Calculated properties

1. FeCo2Ni [P4/mmm, no. 123]: DFT (r2SCAN) magnetic moment per formula unit 7.04 μB